Calculated properties

SrAuAs (P-6m2) by r2SCAN -> cell volume V 223.5 Å³, number of atoms in the cell 9
Zn2AuPdTi8 (I4/mmm) by PBEsol -> cell volume V 380.9 Å³, number of formula units Z 2
LaInSe2 (R3m) by r2SCAN -> cell volume V (hexagonal axes) 388.0 Å³, number of formula units Z 3
InB3N4 (P-43m) by GFN1-xTB (tight binding) -> cell volume V (8 atoms) 65.61 Å³, volume per atom 8.201 Å³
V2TiB2C (Pmmn) by r2SCAN -> cell volume V (Z = 2) 113.5 Å³
Ag3Au (I4/mmm) by PBEsol -> cell volume V 133.7 Å³, number of atoms in the cell 8
Li2HfBr6 (R-3) by PBEsol -> cell volume V (hexagonal axes, 27 atoms) 730.2 Å³, volume per atom 27.05 Å³
rutile germania (P42/mnm) by PBEsol -> cell volume V 56.55 Å³, number of atoms in the cell 6